r2SCAN, against HSE06's band edges predicts that a K interstitial defect (K(i)) in ZrTe2O8 (space group P2/c, #13) has a donor CTL below the CB minimum of 1.11 eV and a distance of the deepest charge transition level from the closer band edge of 1.11 eV.